Cu2ZnSiS2Te2 [C2]; PET-MAD-S 1.6 (machine-learned potential); unit-cell volume 349.9 Å³; number of formula units Z 2
ZrWN₂ [P6̄m2, No. 187]; GGA-PBEsol; unit-cell volume (4 atoms) 43.23 Å³
AlRhCl₆ [C2, No. 5]; r2SCAN+rVV10; unit-cell volume 350.9 Å³; number of formula units Z 2
Mg₃GeO₄ [Cmmm, No. 65]; r²SCAN; unit-cell volume 166.0 Å³; number of atoms in the cell 16
caesium tungstate [Pnma, No. 62]; r2SCAN+rVV10; unit-cell volume 631.7 Å³; number of atoms in the cell 28
Na₃Li(SO₄)₂·6H₂O [R3c, No. 161]; BEEF-vdW; unit-cell volume (hexagonal axes) 1968 Å³; number of formula units Z 6
Ru₄Co [Immm, No. 71]; r²SCAN; unit-cell volume (Z = 2) 129.7 Å³
ReP₃ [Pnma, No. 62]; PET-OMAD-S (machine-learned potential); unit-cell volume (16 atoms) 244.5 Å³; volume per atom 15.28 Å³
magnesium metasilicate [C2/m, No. 12]; rigid-ion Morse (force field); unit-cell volume (Z = 4) 203.0 Å³
Ag₃Sn₅Bi₂ [P3m1, No. 156]; r2SCAN+rVV10; unit-cell volume (Z = 8) 2361 Å³
MgCd₂Se₃ [P3m1, No. 156]; r²SCAN; unit-cell volume (Z = 2) 335.8 Å³; volume per atom 27.98 Å³
SnSi4C5 [P3m1]; GGA-PBEsol; unit-cell volume 114.0 Å³; number of formula units Z 1
ditantalum pentoxide [Pmmn, No. 59]; r²SCAN; unit-cell volume 193.3 Å³; number of formula units Z 2
Ta₂MoCN₂ [Amm2, No. 38]; GGA-PBE; unit-cell volume 137.8 Å³; number of atoms in the cell 12
Ca2Ru2O7 [Fd-3m]; GGA-PBEsol; unit-cell volume (Z = 8) 1040 Å³
BaHgBi [P6₃/mmc, No. 194]; r²SCAN; unit-cell volume 214.9 Å³; number of atoms in the cell 6; volume per atom 35.82 Å³
LaCrTeO₆ [P3̄1m, No. 162]; r²SCAN; unit-cell volume 251.0 Å³; number of atoms in the cell 18
platinous oxide [F4̄3m, No. 216]; OFR2; unit-cell volume 115.5 Å³; number of atoms in the cell 8
MgV₅O₁₂ [C2, No. 5]; r²SCAN; unit-cell volume 479.2 Å³; number of formula units Z 2
CdHg₃Te₄ [Amm2, No. 38]; WC; unit-cell volume 588.9 Å³; number of formula units Z 2
LuGeS [P4/nmm]; r2SCAN+SOC; unit-cell volume (6 atoms) 117.8 Å³
RuAsSe [P2₁/c, No. 14]; r²SCAN; unit-cell volume 211.9 Å³; number of formula units Z 4; volume per atom 17.66 Å³
SrAu₂Se₂ [I4₁/amd, No. 141]; r2SCAN+rVV10; unit-cell volume 522.2 Å³; number of formula units Z 4; volume per atom 26.11 Å³
lead monotelluride [Cmcm, No. 63]; WC; unit-cell volume (Z = 4) 270.1 Å³
Cd₅ZnS₃Se₃ [P3m1, No. 156]; PET-OMat-S (machine-learned potential); unit-cell volume (Z = 1) 323.8 Å³
K₂HfI₆ [C2/m, No. 12]; r2SCAN+rVV10; unit-cell volume 732.1 Å³; number of atoms in the cell 18
Ta₄V₆GeSi [P3̄m1, No. 164]; r²SCAN; unit-cell volume 177.3 Å³; number of atoms in the cell 12
Pt₃AuZn₂ [P4/mmm, No. 123]; r2SCAN+SOC; unit-cell volume 89.09 Å³; number of atoms in the cell 6; volume per atom 14.85 Å³
Cd₂SeTe [P3m1, No. 156]; SevenNet-0 (machine-learned potential); unit-cell volume (4 atoms) 132.5 Å³
TaMnNiRh [I4̄m2, No. 119]; GGA-PBEsol; unit-cell volume (Z = 2) 105.3 Å³; volume per atom 13.16 Å³
CuMnV₂S₇ [C2, No. 5]; PET-OMat-S (machine-learned potential); unit-cell volume (22 atoms) 447.5 Å³
Zr₃Se [P6₃22, No. 182]; GGA-PBEsol; unit-cell volume 184.4 Å³; number of atoms in the cell 8